{"compound": "tetragonal PdPtCuSn", "space_group": "I4̄m2", "method": "DFT-r2SCAN", "palladium 4d density of states at the Fermi energy per eV per palladium atom": 0.26, "platinum 5d density of states at the Fermi energy per eV per platinum atom": 0.26, "copper 3d density of states at the Fermi energy per eV per copper atom": 0.096, "tin 5s density of states at the Fermi energy per eV per tin atom": 0.065, "tin 5p density of states at the Fermi energy per eV per tin atom": 0.39}
{"compound": "tetragonal Ca₂AgSn₂", "space_group": "P4/mbm", "method": "DFT-r2SCAN", "calcium 3d density of states at the Fermi energy per eV per calcium atom": 0.25, "silver 4d density of states at the Fermi energy per eV per silver atom": 0.072, "tin 5s density of states at the Fermi energy per eV per tin atom": 0.037, "tin 5p density of states at the Fermi energy per eV per tin atom": 0.40}
{"compound": "tetragonal Pt₆AuSn", "space_group": "P4/mmm", "method": "DFT-r2SCAN", "platinum 5d density of states at the Fermi energy per eV per platinum atom": 1.08, "gold 5d density of states at the Fermi energy per eV per gold atom": 0.40, "tin 5s density of states at the Fermi energy per eV per tin atom": 0.26, "tin 5p density of states at the Fermi energy per eV per tin atom": 0.12}
{"compound": "trigonal Y₄Ag₃Au₂", "space_group": "P3̄m1", "method": "DFT-r2SCAN", "yttrium 4d density of states at the Fermi energy per eV per yttrium atom": 1.06, "silver 4d density of states at the Fermi energy per eV per silver atom": 0.068, "gold 5d density of states at the Fermi energy per eV per gold atom": 0.068}
{"compound": "orthorhombic WFeRuIr", "space_group": "Pmmm", "method": "DFT-r2SCAN", "tungsten 5d density of states at the Fermi energy per eV per tungsten atom": 0.51, "iron 3d density of states at the Fermi energy per eV per iron atom": 0.57, "ruthenium 4d density of states at the Fermi energy per eV per ruthenium atom": 0.62, "iridium 5d density of states at the Fermi energy per eV per iridium atom": 0.51}
{"compound": "orthorhombic Pd₄PtAg", "space_group": "Fddd", "method": "DFT-r2SCAN", "palladium 4d density of states at the Fermi energy per eV per palladium atom": 1.02, "platinum 5d density of states at the Fermi energy per eV per platinum atom": 1.23, "silver 4d density of states at the Fermi energy per eV per silver atom": 0.15}
{"compound": "orthorhombic LaAu₃In", "space_group": "Cmcm", "method": "DFT-r2SCAN", "lanthanum 5d density of states at the Fermi energy per eV per lanthanum atom": 0.80, "lanthanum 4f density of states at the Fermi energy per eV per lanthanum atom": 0.12, "gold 5d density of states at the Fermi energy per eV per gold atom": 0.064, "indium 5s density of states at the Fermi energy per eV per indium atom": 0.10, "indium 5p density of states at the Fermi energy per eV per indium atom": 0.59}
{"compound": "tetragonal Fe₄Pd₅Pt₄", "space_group": "I4/m", "method": "DFT-r2SCAN", "iron 3d density of states at the Fermi energy per eV per iron atom": 0.68, "palladium 4d density of states at the Fermi energy per eV per palladium atom": 0.30, "platinum 5d density of states at the Fermi energy per eV per platinum atom": 0.32}
{"compound": "orthorhombic Ba₃Zn₂Ge₃", "space_group": "Cmcm", "method": "DFT-r2SCAN", "barium 5d density of states at the Fermi energy per eV per barium atom": 0.024, "zinc 3d density of states at the Fermi energy per eV per zinc atom": 0.00, "germanium 4s density of states at the Fermi energy per eV per germanium atom": 0.004, "germanium 4p density of states at the Fermi energy per eV per germanium atom": 0.018}
{"compound": "trigonal Y₂NiGa₃", "space_group": "P3m1", "method": "DFT-r2SCAN", "yttrium 4d density of states at the Fermi energy per eV per yttrium atom": 0.43, "nickel 3d density of states at the Fermi energy per eV per nickel atom": 0.47, "gallium 4s density of states at the Fermi energy per eV per gallium atom": 0.014, "gallium 4p density of states at the Fermi energy per eV per gallium atom": 0.24}
{"compound": "tetragonal Ru₄InSn₆", "space_group": "I4̄2m", "method": "DFT-r2SCAN", "ruthenium 4d density of states at the Fermi energy per eV per ruthenium atom": 0.98, "indium 5s density of states at the Fermi energy per eV per indium atom": 0.054, "indium 5p density of states at the Fermi energy per eV per indium atom": 0.19, "tin 5s density of states at the Fermi energy per eV per tin atom": 0.045, "tin 5p density of states at the Fermi energy per eV per tin atom": 0.24}
{"compound": "cubic YSc₆Te₈", "space_group": "Fm3̄m", "method": "r2SCAN+rVV10", "yttrium 4d density of states at the Fermi energy per eV per yttrium atom": 0.80, "scandium 3d density of states at the Fermi energy per eV per scandium atom": 1.04, "tellurium 5s density of states at the Fermi energy per eV per tellurium atom": 0.005, "tellurium 5p density of states at the Fermi energy per eV per tellurium atom": 0.064}